Calculated properties

When delafossite InCuO2 (R-3m, no. 166) is calculated with WC, the unit-cell volume (hexagonal axes, Z = 3) is 165.6 Å³ and the volume per atom is 13.80 Å³. We ran DFT (PBE) on epsilon-FeO(OH) and found that its unit-cell volume is 67.44 Å³ and its number of atoms in the cell is 8. We ran DFT (r2SCAN) on Ag6ZnBe2Si3Se12 (I-4) and found that its unit-cell volume is 1101 Å³ and its number of formula units Z is 2. When SrNBr (C2/m, no. 12) is calculated with DFT (r2SCAN), the unit-cell volume is 311.8 Å³ and the number of atoms in the cell is 12.